Computed values

* cubic MgZn₃O₄ (Pm3̄m, no. 221): rigid-ion Morse (force field) unit cell volume 73.37 Å³, number of formula units Z 1
* hexagonal RbAgTe (P6₃/mmc, no. 194): GGA-PBEsol unit cell volume 199.8 Å³, number of atoms in the cell 6
* PdZn3 (P63/mmc): r²SCAN unit cell volume 110.9 Å³, number of atoms in the cell 8
* B1 yttrium monobismuthide: GGA-PBE unit cell volume 253.4 Å³, number of atoms in the cell 8
* monoclinic Ba₃In₂P₄ (C2/c, no. 15): r²SCAN unit cell volume 1095 Å³, number of formula units Z 4
* MnPt2 (P4/mmm): r²SCAN unit cell volume (6 atoms) 89.04 Å³, volume per atom 14.84 Å³
* tetragonal LaMgBiSb (P4/nmm, no. 129): MACE-MPA-0 (machine-learned potential) unit cell volume 234.3 Å³, number of atoms in the cell 8, volume per atom 29.29 Å³
* orthorhombic CaNi₂PtAl₂ (Cmmm, no. 65): MACE-MPA-0 (machine-learned potential) unit cell volume 194.1 Å³, number of atoms in the cell 12
* rhombohedral Mg₃ZnTe₄ (R3̄m, no. 166): r²SCAN+D3(BJ) unit cell volume (hexagonal axes) 602.3 Å³, number of atoms in the cell 24
* NiSn4 (P3121): GGA-PBEsol unit cell volume (15 atoms) 334.6 Å³
* KAuSe2 (P4/mbm): SCAN unit cell volume (8 atoms) 219.5 Å³
* hexagonal Hf₆MnSn₂ (P6̄2m, no. 189): r²SCAN unit cell volume (9 atoms) 190.0 Å³